| Formula | Space group | Theory | Result |
|---|---|---|---|
| ZrVRu2 | P4/mmm | DFT-PBEsol | C13 214.3 GPa; C33 240.6 GPa; C44 64.29 GPa; mean ρ_0 × λ over crystal directions 8.792 10⁻¹⁶ Ω m²; ρλ perpendicular to the c-axis 9.731 10⁻¹⁶ Ω m²; ρ_0λ along c 7.369 10⁻¹⁶ Ω m² |
| InGaSe2 | P3m1 | r2SCAN+D3(BJ) | C13 10.91 GPa; C33 31.89 GPa; C44 9.08 GPa; Voigt-Reuss-Hill Poisson ratio ν_VRH 0.256 |
| Fe6NO | R-3 | DFT-PBEsol | C13 121.8 GPa; C33 271.9 GPa; C44 97.99 GPa; largest local spin magnetic moment μ_spin 1.903 μ_B; Voigt-Reuss-Hill Poisson ratio ν_VRH 0.289; longitudinal acoustic velocity (polycrystalline average) 6.192 km/s |
| Ba2SrIn | P4/mmm | DFT-PBEsol | C13 11.18 GPa; C33 16.51 GPa; C44 12.74 GPa; isotropically averaged Drude plasma energy 2.390 eV; in-plane Drude plasma frequency 2.693 eV; Drude plasma frequency for light polarized along c 1.621 eV |
| GaBN2 | P3m1 | DFT-PBEsol | C13 108.3 GPa; C33 688.4 GPa; C44 127.3 GPa; Voigt-Reuss-Hill Poisson ratio ν_VRH 0.263; H_V (empirical estimate) 20.86 GPa; longitudinal acoustic velocity (polycrystalline average) 9.034 km/s |
| AgNi2VS4 | P-42m | DFT-PBEsol | C13 24.38 GPa; C33 78.95 GPa; C44 7.53 GPa; largest local spin magnetic moment μ_spin 0.492 μ_B; Voigt-Reuss-Hill Poisson ratio ν_VRH 0.347; longitudinal acoustic velocity (polycrystalline average) 3.964 km/s |